PET-OMat-S (machine-learned potential) predicts that rhombohedral Fe3Pt (space group R-3m) has a volume of the conventional unit cell (hexagonal axes, 12 atoms) of 157.3 Å³.
r2SCAN predicts that HfPdSi (space group Pnma) has a volume of the conventional unit cell (Z = 4) of 191.8 Å³ and a volume per atom of 15.99 Å³.
HSE06 gives trigonal PbGeTeO6 (space group P312) a volume of the conventional unit cell (9 atoms) of 123.7 Å³.
r2SCAN gives monoclinic AgMg2InSe4 (space group Cm) a volume of the conventional unit cell (16 atoms) of 434.1 Å³.
PET-MAD-S 1.6 (machine-learned potential) gives rhombohedral BaCu2Al (space group R-3m) a volume of the conventional unit cell (hexagonal axes) of 277.3 Å³, a number of formula units Z of 3 and a volume per atom of 23.11 Å³.
r²SCAN+rVV10 predicts that CmAs23Te12Se24 (space group Cm) has a volume of the conventional unit cell of 3169 Å³ and a number of atoms in the cell of 120.
OFR2 gives cubic ZrAu3S4 (space group P-43m) a volume of the conventional unit cell of 204.8 Å³ and a number of formula units Z of 1.
PET-OMAD-S (machine-learned potential) predicts that orthorhombic In5PAs3Sb (space group Imm2) has a volume of the conventional unit cell of 576.8 Å³, a number of formula units Z of 2 and a volume per atom of 28.84 Å³.
HSE06 gives orthorhombic Lu4Se3S3 (space group Pmc2_1) a volume of the conventional unit cell of 443.4 Å³ and a number of formula units Z of 2.
PBEsol predicts that zinc-blende CdSe (space group F-43m) has a volume of the conventional unit cell of 225.9 Å³ and a number of formula units Z of 4.
r²SCAN+rVV10 predicts that triclinic Ag2Cu2O2(SeO3) (space group P-1) has a volume of the conventional unit cell of 1052 Å³, a number of formula units Z of 8 and a volume per atom of 13.15 Å³.
r²SCAN+D3(BJ) predicts that orthorhombic VW2MoSi8 (space group Pmmm) has a volume of the conventional unit cell of 155.8 Å³, a number of formula units Z of 1 and a volume per atom of 12.98 Å³.
PBEsol gives cubic Na3SbO3 (space group I-43m) a volume of the conventional unit cell (Z = 8) of 851.1 Å³.
vdW-DF3-opt1 gives trigonal CaScAu2Ga2 (space group P-3m1) a volume of the conventional unit cell of 117.6 Å³, a number of formula units Z of 1 and a volume per atom of 19.59 Å³.
PET-OMAD-S (machine-learned potential) predicts that monoclinic ScCuSnS3 (space group P2_1/m) has a volume of the conventional unit cell (12 atoms) of 226.0 Å³.
PBEsol gives ferroelectric LiTaO3 a volume of the conventional unit cell (hexagonal axes) of 315.8 Å³ and a number of atoms in the cell of 30.
r2SCAN predicts that monoclinic GeSiO4 (space group P2_1/c) has a volume of the conventional unit cell of 102.5 Å³, a number of formula units Z of 2 and a volume per atom of 8.545 Å³.
rMS-RPBEl predicts that cubic TiZn7 (space group Fm-3m) has a volume of the conventional unit cell (Z = 4) of 472.2 Å³.
PET-OMAD-S+D3(BJ) (machine-learned potential) predicts that rhombohedral La2CdPtO6 (space group R-3) has a volume of the conventional unit cell (hexagonal axes, 30 atoms) of 403.8 Å³.
r²SCAN+rVV10 gives RbZn2NpBr8 (space group R-3) a volume of the conventional unit cell (hexagonal axes, Z = 3) of 1152 Å³ and a volume per atom of 32.00 Å³.
LDA predicts that SnSi3C2Ge2 (space group P3m1) has a volume of the conventional unit cell of 263.6 Å³ and a number of formula units Z of 2.
CHGNet 0.3.0 (machine-learned potential) gives tetragonal Ti2Rh3Co3 (space group P-4m2) a volume of the conventional unit cell of 105.3 Å³ and a number of atoms in the cell of 8.
SevenNet-l3i5 (machine-learned potential) predicts that trigonal Au7Ni2 (space group P-31m) has a volume of the conventional unit cell of 152.9 Å³ and a number of atoms in the cell of 9.
HSE06 gives orthorhombic Co3Si (space group Cmcm) (remark: doubtful: it relaxed to a cell whose proportions differ from the given one's by over 8%) a volume of the conventional unit cell of 185.7 Å³, a number of atoms in the cell of 16 and a volume per atom of 11.60 Å³.